r²SCAN with HSE06 band edges predicts that an oxygen vacancy (V_O) in ZrY2CaO6 (space group R3) (9b site (0.06, 0.67, 0.27), under growth conditions most favorable to the defect) (remark: further charges may be stable) has a formation energy at the VBM for charge state +2 of -6.41 eV, a formation energy at the VBM for charge state +1 of -3.14 eV, a formation energy at the VBM for charge state 0 of 1.29 eV, a formation energy at the VBM for charge state -1 of 6.91 eV and a formation energy at the VBM for charge state -2 of 12.83 eV.

r²SCAN with HSE06 band edges gives a samarium dopant on a bismuth site (Sm_Bi) in kyawthuite (BiSbO4) (at the chemical potential limit most favorable to the defect) (remark: further charges may be stable) a formation energy at the VBM for charge state 0 of 0.51 eV and a formation energy at the VBM for charge state -2 of 8.91 eV.

r²SCAN with HSE06 band edges predicts that Al on Mg's site in CaMgGe2O6 (space group C2/c) (in the growth that favours it most) has a formation energy at the VBM for charge state +1 of -2.98 eV.

r²SCAN+rVV10 with HSE06 band edges predicts that Tm on Cd's site in MgCd2ZnTe4 (space group I-4) (site 2c at 0 0.5 0.25, in the growth that favours it most) (remark: further charges may be stable) has a formation energy at the VBM for charge state +1 of -0.10 eV and a formation energy at the VBM for charge state -1 of 4.12 eV.

r²SCAN with HSE06 band edges predicts that a magnesium vacancy (V_Mg) in ZnMg4O5 (space group C2/m) (4i site at (0.2, 0, 0.8), under the growth conditions most favorable for the defect) has a formation energy at the VBM for charge state +2 of 3.71 eV, a formation energy at the VBM for charge state -1 of 4.62 eV and a formation energy at the VBM for charge state -2 of 6.27 eV.

r²SCAN+rVV10 with HSE06 band edges gives an oxygen dopant on a selenium site (O_Se) in beta-GeSe2 (space group P2_1/c) (4e site at (0.43, 0.17, 0.4), most favorable growth conditions for the defect) a formation energy at the VBM for charge state 0 of 0.49 eV, a formation energy at the VBM for charge state -1 of 3.13 eV and a formation energy at the VBM for charge state -2 of 5.12 eV.

r²SCAN with HSE06 band edges gives P vacancy in AgAlP2S6 (space group Fdd2) (in the growth that favours it most) a formation energy at the VBM for charge state +1 of 1.41 eV, a formation energy at the VBM for charge state 0 of 2.36 eV and a formation energy at the VBM for charge state -1 of 4.04 eV.

r²SCAN+rVV10 with HSE06 band edges gives a lithium dopant on a mercury site (Li_Hg) in CdHg3S4 (space group Pmn2_1) (lattice site 2a (0 0.17 0), growth environment most favourable for its incorporation) a formation energy at the VBM for charge state +1 of 0.90 eV, a formation energy at the VBM for charge state 0 of 0.79 eV and a formation energy at the VBM for charge state -1 of 0.82 eV.

r²SCAN with HSE06 band edges gives a dysprosium dopant on a lithium site (Dy_Li) in Os2Mg4LiH13 (space group P6_3/mmc) (chemical potential limit: equilibrium with host decomposition phases) (remark: further charges may be stable) a formation energy at the VBM for charge state +2 of -5.09 eV, a formation energy at the VBM for charge state +1 of -1.43 eV, a formation energy at the VBM for charge state 0 of 2.47 eV and a formation energy at the VBM for charge state -1 of 6.31 eV.

r²SCAN+rVV10 with HSE06 band edges predicts that a silicon dopant on a nitrogen site (Si_N) in hexagonal BN (at the chemical potential limit most favorable to the defect) has a formation energy at the VBM for charge state +2 of 3.98 eV, a formation energy at the VBM for charge state +1 of 4.05 eV, a formation energy at the VBM for charge state 0 of 6.43 eV and a formation energy at the VBM for charge state -1 of 9.45 eV.

r²SCAN with HSE06 band edges predicts that a lithium vacancy (V_Li) in HfLiRbS3 (space group Cmcm) (at the chemical potential limit most favorable to the defect) (remark: further charges may be stable) has a formation energy at the VBM for charge state +1 of 0.17 eV and a formation energy at the VBM for charge state -1 of 1.45 eV.

r²SCAN+rVV10 with HSE06 band edges predicts that antisite zinc on the tellurium sublattice (Zn_Te) in BeZn3Te4 (space group I-42m) (at the chemical potential limit most favorable to the defect) has a formation energy at the VBM for charge state +2 of 1.53 eV, a formation energy at the VBM for charge state +1 of 2.14 eV, a formation energy at the VBM for charge state 0 of 3.03 eV, a formation energy at the VBM for charge state -1 of 4.49 eV, a formation energy at the VBM for charge state -2 of 6.26 eV and a formation energy at the VBM for charge state -3 of 9.27 eV.